{"compound": "K2BaTa2O7", "space_group": "I4mm, #107", "method": "r²SCAN", "unit-cell volume [Å³]": 345.6, "number of atoms in the cell": 24}
{"compound": "Ba3Sn2TiO9", "space_group": "P4/mmm", "method": "PBEsol", "unit-cell volume (Z = 1) [Å³]": 203.1}
{"compound": "CaScSi", "space_group": "Pnma, #62", "method": "r²SCAN", "unit-cell volume [Å³]": 288.4, "number of formula units Z": 4}
{"compound": "In2GaAlSb4", "space_group": "P-4m2, #115", "method": "PBE+D3", "unit-cell volume [Å³]": 261.9, "number of formula units Z": 1}
{"compound": "Ta2Mn3Ni", "space_group": "R-3m", "method": "PET-OMat-S (machine-learned potential)", "unit-cell volume (hexagonal axes, 18 atoms) [Å³]": 233.5}
{"compound": "GdSb2O4I", "space_group": "P4/mmm, #123", "method": "r²SCAN", "unit-cell volume (Z = 1) [Å³]": 141.1, "volume per atom [Å³]": 17.64}
{"compound": "In2GaN3", "space_group": "P3m1, #156", "method": "r2SCAN+D4", "unit-cell volume [Å³]": 84.33, "number of atoms in the cell": 6}
{"compound": "TiGe2C3", "space_group": "P63mc", "method": "r²SCAN", "unit-cell volume [Å³]": 148.3, "number of formula units Z": 2}
{"compound": "OsIn3", "space_group": "P42/mnm, #136", "method": "r²SCAN", "unit-cell volume (Z = 4) [Å³]": 364.8}
{"compound": "kyanite (Al2SiO5)", "method": "r²SCAN", "unit-cell volume [Å³]": 293.5, "number of atoms in the cell": 32, "volume per atom [Å³]": 9.172}
{"compound": "Sn2CO", "space_group": "R-3m, #166", "method": "PBEsol", "unit-cell volume (hexagonal axes, Z = 3) [Å³]": 173.7}
{"compound": "NbWMn6", "space_group": "Cm, #8", "method": "r²SCAN", "unit-cell volume [Å³]": 647.5, "number of formula units Z": 6}
{"compound": "KTlCu2Br4", "space_group": "I222, #23", "method": "LDA", "unit-cell volume (Z = 2) [Å³]": 436.5, "volume per atom [Å³]": 27.28}
{"compound": "YSCl", "space_group": "Pmmn, #59", "method": "SevenNet-0+D3(BJ) (machine-learned potential)", "unit-cell volume [Å³]": 154.6, "number of formula units Z": 2, "volume per atom [Å³]": 25.77}
{"compound": "PdTa2O6", "space_group": "P-421m, #113", "method": "r²SCAN", "unit-cell volume (Z = 2) [Å³]": 217.4}
{"compound": "La3O3(O2)2", "space_group": "C2/m, #12", "method": "r²SCAN", "unit-cell volume (Z = 4) [Å³]": 655.6}
{"compound": "AZTS", "space_group": "Aem2, #39", "method": "WC", "unit-cell volume [Å³]": 729.9, "number of atoms in the cell": 32}
{"compound": "Sr3P2S8", "space_group": "P-3, #147", "method": "r²SCAN", "unit-cell volume [Å³]": 312.0, "number of atoms in the cell": 13}
{"compound": "SnTi2N2O", "space_group": "I4mm, #107", "method": "PBE", "unit-cell volume [Å³]": 161.1, "number of atoms in the cell": 12}
{"compound": "C8H8O2S2", "space_group": "P-1", "method": "r2SCAN+D3(BJ)", "unit-cell volume [Å³]": 202.7, "number of formula units Z": 1}
{"compound": "thorium nitride chloride", "space_group": "P4/nmm, #129", "method": "r²SCAN", "unit-cell volume [Å³]": 117.2, "number of formula units Z": 2, "volume per atom [Å³]": 19.53}
{"compound": "Cu2CoSnS4", "space_group": "I-42m", "method": "PBEsol", "remark": "not the ground state", "unit-cell volume (Z = 2) [Å³]": 298.0}
{"compound": "Sb2S3", "space_group": "P21/m", "method": "HSE06", "unit-cell volume (Z = 2) [Å³]": 264.4}
{"compound": "HgBe7Te8", "space_group": "C2, #5", "method": "r²SCAN", "unit-cell volume [Å³]": 767.4, "number of atoms in the cell": 32}